1. Ga3In2P4As (Imm2): PBEsol unit cell volume 451.4 Å³, number of formula units Z 2
2. ordered Mg0.5Zn0.5Te (P3m1): LDA unit cell volume 120.2 Å³, number of atoms in the cell 4, volume per atom 30.06 Å³